Formula; Space group; Theory; Result
Hf2N2S; P63/mmc; DFT-PBEsol; "conventional cell volume 139.3 Å³; number of atoms in the cell 10; volume per atom 13.93 Å³"
BrOSc; C2/m; PET-MAD-S 1.6+D3(BJ) (machine-learned potential); unit cell volume (Z = 8) 468.8 Å³
In4N3P; P-43m; PET-OMat-S (machine-learned potential); unit cell volume (Z = 1) 147.1 Å³
LuNi4Si; Cmmm; DFT-r2SCAN; "cell volume V 155.3 Å³; number of atoms in the cell 12"
La6P17Pd6; I-43m; DFT-r2SCAN; "cell volume 1150 Å³; number of atoms in the cell 58"
NbV2C2; R-3m; DFT-r2SCAN; "volume of the unit cell (hexagonal axes, 15 atoms) 167.0 Å³; volume per atom 11.13 Å³"
AlGaNSb; P2221; DFT-PBEsol; "cell volume (Z = 2) 146.1 Å³; volume per atom 18.26 Å³"
ordered NaTa0.5Nb0.5O3; R3; MACE-MPA-0 (machine-learned potential); "unit cell volume (hexagonal axes) 372.2 Å³; number of atoms in the cell 30; volume per atom 12.41 Å³"
Ga5PAsSb3; R3m; BEEF-vdW; unit cell volume (hexagonal axes, 30 atoms) 820.6 Å³
Sb2CuCS2; P3m1; DFT-r2SCAN; "unit cell volume (6 atoms) 116.7 Å³; volume per atom 19.45 Å³"
Co2O5Sb2; Pbam; r2SCAN+U+rVV10; "conventional cell volume 247.1 Å³; number of atoms in the cell 18"
MnO4Se; Cmcm; DFT-PBEsol; unit-cell volume (Z = 4) 313.1 Å³
Cd3Mg2Te5; R-3m; OFR2; "volume of the unit cell (hexagonal axes) 797.1 Å³; number of formula units Z 3"
CNTiZr; R3m; MACE-MPA-0 (machine-learned potential); "volume of the unit cell (hexagonal axes, 12 atoms) 135.3 Å³; volume per atom 11.27 Å³"
IrNaSSe; R3m; MS-PBEl; volume of the conventional unit cell (hexagonal axes, 12 atoms) 279.4 Å³
Al2Nb; P6/mmm; mBEEF; "cell volume V (3 atoms) 47.78 Å³; volume per atom 15.93 Å³"
IrMo; Cmmm; PET-MAD-S 1.6 (machine-learned potential); "volume of the conventional unit cell 119.7 Å³; number of atoms in the cell 8; volume per atom 14.96 Å³"
A-type Y2O3; P-3m1; SevenNet-l3i5 (machine-learned potential); volume of the unit cell (Z = 1) 69.66 Å³
ClHO; P41; r2SCAN+D4; "conventional cell volume 235.9 Å³; number of formula units Z 4; volume per atom 19.66 Å³"
GaAlAs2; Cm; DFT-r2SCAN; "conventional cell volume 182.5 Å³; number of atoms in the cell 8"
AsGaO4; C2221; AM05; unit-cell volume (Z = 4) 377.5 Å³
B6HfMo2; P6/mmm; DFT-PBE; cell volume (Z = 1) 82.53 Å³
GeS2Se2Sn; Cm; SevenNet-0+D3(BJ) (machine-learned potential); "unit cell volume 272.1 Å³; number of formula units Z 2; volume per atom 22.67 Å³"
InAlO2; R-3m; DFT-r2SCAN; "volume of the conventional unit cell (hexagonal axes) 140.5 Å³; number of formula units Z 3; volume per atom 11.71 Å³"
ordered Sn1.5Ge1.5N4; R3; DFT-PBEsol; unit cell volume (hexagonal axes, 42 atoms) 547.2 Å³
ordered SrCuSb0.25As0.75; I4mm; DFT-r2SCAN; volume of the unit cell (24 atoms) 550.6 Å³
vaterite CCaO3 (Ama2 model); -; DFT-PBEsol; "cell volume V 244.7 Å³; number of formula units Z 4"
AlAs3Ga3N; Pm; DFT-HSE06; unit-cell volume (8 atoms) 155.2 Å³
Ta4Ti2C3N3; P-62m; SevenNet-l3i5 (machine-learned potential); "cell volume 131.7 Å³; number of formula units Z 1"
La2W3O12; Pbcn; DFT-r2SCAN; "volume of the conventional unit cell 1635 Å³; number of formula units Z 4"
FeO6PuTl; P-31c; DFT-r2SCAN; "cell volume V 233.1 Å³; number of atoms in the cell 18; volume per atom 12.95 Å³"
Al2GaIn3S3Se3; Cm; PET-OMat-S+D3(BJ) (machine-learned potential); volume of the unit cell (Z = 4) 1206 Å³